DFT results

* VAl2O5 [#63]: r2SCAN+U energy above the hull (EAH) 41 meV atom⁻¹, density ρ 3.82 g cm⁻³
* Tl2Ag2NpSe4 [C2/m]: r2SCAN+rVV10 energy above the hull (EAH) 0.0 meV atom⁻¹, cohesive energy (E_coh) 3.76 eV per atom, density ρ 8.30 g cm⁻³, formation energy with SOC -0.745 eV per atom